Calculated properties

| Formula | Symmetry | Theory | Result |
|---|---|---|---|
| ZnBa3O4 | #62 | r²SCANh | unit-cell volume (32 atoms) 566.7 Å³ |
| Sr2Au | I4/mcm | SCAN | unit-cell volume 423.1 Å³; number of formula units Z 4; volume per atom 35.26 Å³ |
| Pd3Ta | #69 | EAM (force field) | unit-cell volume (16 atoms) 251.7 Å³; volume per atom 15.73 Å³ |
| ZnPd2PtSc4 | #166 | hybrid DFT (HSE06) | unit-cell volume (hexagonal axes, 24 atoms) 435.2 Å³; volume per atom 18.13 Å³ |
| Ru2LaBaO6 | #225 | DFT-PBE | unit-cell volume 516.2 Å³; number of formula units Z 4 |
| NbY2KO6 | #12 | DFT-PBEsol | unit-cell volume 547.7 Å³; number of formula units Z 4 |
| PtWHf2 | #225 | DFT (r2SCAN) | unit-cell volume (Z = 4) 286.7 Å³ |
| MnSr3N3 | #176 | DFT-PBEsol | unit-cell volume 260.1 Å³; number of atoms in the cell 14; volume per atom 18.58 Å³ |
| Zn4S3Te | #156 | Stillinger-Weber (force field) | unit-cell volume 177.6 Å³; number of formula units Z 1 |
| SrTl4 | I4/mmm | DFT (r2SCAN) | unit-cell volume (Z = 2) 309.4 Å³ |
| GaNbO4 | P-4m2 | DFT (r2SCAN) | unit-cell volume (6 atoms) 61.46 Å³ |
| BiPtS | #198 | WC | unit-cell volume 250.4 Å³; number of atoms in the cell 12 |
| Cs2PuBr4Cl2 | C2/m | r²SCAN+U | unit-cell volume 660.1 Å³; number of formula units Z 2 |
| Hg3PbSe2Te2 | #160 | DFT-PBE | unit-cell volume (hexagonal axes) 674.2 Å³; number of formula units Z 3; volume per atom 28.09 Å³ |
| CdPb4Se3Te2 | #166 | GFN1-xTB (tight binding) | unit-cell volume (hexagonal axes, 30 atoms) 822.4 Å³ |
| ordered Sc0.8In0.2N | #166 | DFT (r2SCAN) | unit-cell volume (hexagonal axes, 30 atoms) 351.4 Å³ |